Simulation summary

r2SCAN+rVV10 predicts that InAl2GaO6 (Cm, no. 8) has a volume per atom of 11 Å³/atom.